Calculated properties

We ran r2SCAN+SOC on the (10-10) surface of MgScPt in P-62m (6.1 Å film) (remark: doubtful: it includes the strain energy of another functional's geometry) and found that its surface energy γ is 1.4 J/m2.
We ran r2SCAN+U on tetragonal SrLaAlVO₆ in I4̄m2, No. 119 and found that its energy relative to the most stable decomposition products is 23 meV/atom.
When Im-3m Li(110) on R-3m PdCoO2(0001), fit 4 is calculated with r2SCAN+rVV10, the work of separation per unit area is 5.27 J/m2, the shortest distance across the interface is 1.90 Å and the contact potential Vc is -4.58 eV.
We ran r2SCAN+rVV10 on BeInAlSe2S2 in C2 and found that its atomic volume is 22 Å^3/atom.